{"formula": "Ir₂LaO₆", "sg": "P3̄1m", "xc": "DFT (r2SCAN)", "net magnetic moment [μB/formula unit]": 0.00}
{"formula": "PbSnS2", "sg": "Pmc21", "xc": "DFT (r2SCAN)", "magnetic moment [μB/formula unit]": 0.00}
{"formula": "Ge₂Sc₃", "sg": "I4/mcm", "xc": "DFT (r2SCAN)", "remark": "the magnetic order is undecided", "total magnetic moment [μB per formula unit]": 0.32}
{"formula": "Bi₂CdSr", "sg": "I4/mmm", "xc": "r²SCAN+rVV10", "net moment [μB/formula unit]": 0.00}